Computed values

Calculations on Be2NiAl2GeO8 in P21/c with r²SCAN+U yield a volumetric mass density of 4.61 g/cm³.
With r2SCAN meta-GGA, we obtain for antimony-121 Mössbauer spectra of CuInSb2S5 in Cmc21 an average isomer shift relative to InSb of -6.34 mm/s.
Calculations on C24H24CuN6O14S2 in P-1 with r²SCAN+SOC yield a mL(Cu) with the spin axis along [1 −0.21 −0.78] of 0.021 μB and a mL(Cu) with the spin axis along [1 −0.41 0.81] of 0.021 μB.
With r²SCAN+D3(BJ)-ATM+SOC, we obtain for neutral I_Cl in ZrI2Cl in Amm2 (vs. pure elements, 32 atoms/cell) (remark: doubtful: it includes the strain energy of another functional's geometry) a defect formation energy of 0.95 eV.
With r2SCAN meta-GGA, we obtain for LuMnSi in Pnma an elastic stiffness C44 of 88.3 GPa, an elastic stiffness C55 of 51.2 GPa and an elastic stiffness C66 of 92.9 GPa.
Calculations on electron transport in ordered Mg0.75Hg0.25Te in P-43m with r²SCAN+SOC yield a thermopower S with 1e+18 carriers/cm³ at 300 K of -317 μV K⁻¹, a thermopower S with 1e+19 carriers/cm³ at 300 K of -147 μV K⁻¹ and a thermopower S with 1e+20 carriers/cm³ at 300 K of -44 μV K⁻¹.
Calculations on Li2Ti2NiPdGa2 in P-4m2 with r2SCAN meta-GGA yield an energy above hull (E_hull) of 5 meV atom⁻¹, a cohesive energy of the solid of 3.92 eV/atom and a volumetric mass density of 6.44 g/cm³.
With a learned potential, we obtain for amorphous As0.34Se0.66 a specific mass of 4.241 g/cm³, a number density (ρN) of 32.918 atoms/nm³ and a mean coordination number (MCN) of 2.343.
Calculations on V_Dy in KDyS2 in R-3m with r²SCAN+rVV10 with HSE06 band edges (remark: further charges may be stable) yield a zero-phonon line energy E_ZPL for capture of an electron by the defect with charge -2 of 1.62 eV, a relaxation energy for electron capture in charge state -2 of 0.57 eV, an avg. phonon energy (e⁻ capture at q = -2) of 23 meV, a lower bound to the Huang-Rhys S factor for electron capture at a centre in charge state -2 of 24.8, a classical barrier height Eb for radiationless electron capture at defect charge -2 of 0.48 eV and an emission peak energy for radiative electron capture in charge state -2 of 1.05 eV.
With r2SCAN meta-GGA, we obtain for V5GaC2 in Immm a ħω_p (intraband, unscreened) of 3.23 eV, a lowest of the three principal unscreened plasma energies of 2.48 eV, a lowest-energy plasmon of 22.05 eV, an opaque-surface solar absorptance α_sol of 42 %, a visible light transmission (VLT) through a 10 nm film of 21 % and a spectral width of the hyperbolic regime of 0.00 eV.
Calculations on TiCu3Si2 in P4/nmm with r2SCAN meta-GGA yield a magnetic moment per atom of 0.00 Bohr magnetons per atom.
With r2SCAN meta-GGA, we obtain for Al5P3S3 in Pmm2 a max. polar LO freq. of 555 cm⁻¹.
Calculations on VS2 in R-3m with r²SCAN+rVV10 yield a monolayer electron affinity of 5.63 eV, a M_tot (monolayer) of 1 μB per formula unit, a vertical distance between the top and bottom atoms of a layer of 2.85 Å, a monolayer strain on release from the crystal of 0.0 %, a center-to-center distance between adjacent layers in the bulk of 5.94 Å and a shortest distance between atoms in adjacent layers of 3.61 Å.
Calculations on ordered IrSn0.5Ge0.5 in P-3m1 (superlattice with a 2 + 2 repeat) with PET-OMat-S (machine-learned potential) yield a volume per atom of 18.3 Å^3/atom.
With HSE06 hybrid DFT, we obtain for C18H30CdN4O6S2(110) surface in P-1 (terminated by H (out of C3H), with H, H (out of CNH), C (out of CH), H, half a plane of H, H (out of CH), CN (out of CNH), CH, 2 H, OH3, 3 C (out of C3H) and C beneath, from the bulk band edges) a surface IP of 5.78 eV.
With r²SCAN shifted to the HSE06 gap, we obtain for Na2MgH4 in I41/acd a n(0) of 1.73, a high-frequency dielectric constant of 2.99, a n(589 nm) of 1.78, a static electronic birefringence of 0.011, a 589 nm birefringence of 0.013 and an Abbe value of 21.
Calculations on Hf9Ta10O16H13(107) surface in I-4m2 with r²SCAN+rVV10 yield a γ_surf of 1.99 J/m2.
Calculations on Rb3(CO3)F in R-3c with r2SCAN meta-GGA yield a formation energy of -2.12 eV/atom.
With r2SCAN meta-GGA, we obtain for Cu3Au4Al2 in C2/m a volume per atom of 14.9 Å^3/atom.
Calculations on ordered ZrTe0.5Se1.5 in C2/m with r²SCAN+rVV10 yield a ratio of bulk to shear moduli (K/G) of 1.43, a longitudinal sound velocity vL of 3.24 km/s, a transverse acoustic velocity of 1.95 km/s, an average speed of sound of 2.16 km/s, a θD of 214 K and a glass limit of κ_lat of 0.44 W/m·K.
Calculations on Gd4Ga2O9 in P21/c (at 600 K) with r2SCAN meta-GGA yield a frequency at 50% cumulative lattice thermal conductivity for 100 nm grains of 41 cm⁻¹ and a frequency at 90% cumulative lattice thermal conductivity for 100 nm grains of 121 cm⁻¹.
Calculations on lithium titanyl arsenate (LiTiO(AsO4)) in Pnma with HSE06, of the electrons alone, at long wavelengths yield a double refraction of 0.117 and a refraction index of 1.850.
Calculations on HoPaN2Se in I4mm with r²SCAN shifted to the HSE06 gap (remark: 4f levels left out) yield a calculated optical absorption onset relative to Eg of 0.09 eV, a lowest photon energy with direct absorption coefficient α_dir ≥ 10 μm⁻¹ of 2.97 eV, a direct absorption coefficient at 589 nm of 0.00 per μm and a photovoltaic efficiency limit of a 0.5 μm film from direct optical transitions of 9.0 %.
With r2SCAN meta-GGA, we obtain for Na6Au2Ga in R-3m a Vzz(Ga) of -5.65 ×10²¹ V/m², a (Vxx − Vyy)/Vzz at the Ga site of 0.00, an absolute value of eQV_zz/h at the gallium nucleus of 23.4 MHz and a max. NQR freq. (Ga) of 11.7 MHz.
With r2SCAN meta-GGA, we obtain for InIrSe3 in R-3 a mean net atomic charge of In from Bader analysis of 1.10 e, a mean net atomic charge of Ir from Bader analysis of 0.29 e and a mean net atomic charge of Se from Bader analysis of -0.46 e.
With r2SCAN meta-GGA, we obtain for ScAlCO in R-3m a lowest zone-centre optic mode frequency (negative when imaginary) of 136.2 cm⁻¹.
With r2SCAN meta-GGA, we obtain for LuPdAs in P-62m a shortest Pd–As bond length of 2.59 Å and a shortest Lu–As bond length of 2.81 Å.
With r2SCAN meta-GGA, we obtain for Ca2RhIr3P4 in P-4m2 an elastic stiffness C11 of 230 GPa, an elastic stiffness C12 of 140 GPa, an elastic stiffness C13 of 127 GPa, an elastic stiffness C33 of 277 GPa, an elastic stiffness C44 of 69.1 GPa and an elastic stiffness C66 of 70.9 GPa.
With r²SCAN+rVV10, we obtain for Y3Ru2 in I4/mmm a bulk modulus of 78 GPa.
Calculations on Y2BiAs in R-3m with HSE06 hybrid DFT yield a calculated bandgap energy of 0.00 eV.
With r²SCAN with HSE06 band edges, we obtain for Al_Si in BaGeSi3O9 in P-6c2 (remark: further charges may be stable) a zero-phonon line energy E_ZPL for capture of an electron by the defect with charge 0 of 4.08 eV, a relaxation energy for electron capture in charge state 0 of 1.35 eV, an avg. phonon energy (e⁻ capture at q = 0) of 71 meV, a classical barrier height Eb for radiationless electron capture at defect charge 0 of 1.37 eV, an emission peak energy for radiative electron capture in charge state 0 of 2.72 eV and a PL FWHM (300 K, electron capture, initial charge 0) of 0.78 eV.
Calculations on PdH in Fm-3m with DFT (PBEsol) yield an elastic stiffness coefficient c33 of 241 GPa, an elastic stiffness coefficient c44 of 64.9 GPa and an elastic stiffness coefficient c66 of 64.9 GPa.